Calculated properties

Sc₈C₂N₃ (space group #12) by DFT-r2SCAN -> field gradient Vzz (C) 0.72 ×10²¹ V/m², field gradient's asymmetry (C) 0.06
cubic double perovskite Ba₂MgWO₆, geometry: r2SCAN by G₀W₀@r2SCAN, plus r2SCAN's shift by spin-orbit coupling -> calculated band gap 4.75 eV
ordered Ba₀.₈Ca₀.₂H₂ (space group #166) by DFT-r2SCAN -> distance to the next valence band 0.79 eV
ZrTiZnAl (space group #99) by DFT-r2SCAN -> magnetisation 0.17 T, spin polarisation at Fermi level 14 %
Zr₄GaSn (space group #124) by DFT-r2SCAN -> shear modulus 67.9 GPa, Young's modulus 169 GPa, Poisson ratio 0.24, density 7.07 g/cm³, hydrostatic bulk modulus 109 GPa, universal anisotropy index 0.31
PrRhGe₃ (space group #107), electrons by DFT-HSE06 -> highest power factor over relaxation time (300 K) 0.0043 ×10¹⁰ W/(m K² s), highest power factor over relaxation time (600 K) 0.00034 ×10¹⁰ W/(m K² s), highest power factor over relaxation time (900 K) 0.016 ×10¹⁰ W/(m K² s)
CoPtO2 (space group R-3m) by DFT-r2SCAN -> volume 10.2 Å³/atom
Mg₂CrTaN₄ (space group #10) by DFT-r2SCAN -> electron effective mass 0.50 m_e
NpOBr₂ (space group #8) by r2SCAN+rVV10 -> field gradient Vzz (O) -3.13 ×10²¹ V/m², field gradient's asymmetry (O) 0.24, quadrupole coupling size (O) 1.94 MHz, highest NQR line (O) 0.575 MHz
orthorhombic CaTiO₃ by DFT-r2SCAN -> band gap's slope at 300 K (by thermal expansion) -0.11 meV/K, band gap's zero point shift (by thermal expansion) -21 meV, band gap's shift at 300 K (by thermal expansion) -42 meV
WMoSi₃C₅ (space group #160) by SG4 -> density of states within about 0.2 eV of the Fermi level 0.339 states/eV per atom
ReC₂O₂I₂ (space group #148) by r2SCAN+rVV10 -> Curie Weiss temperature -55 K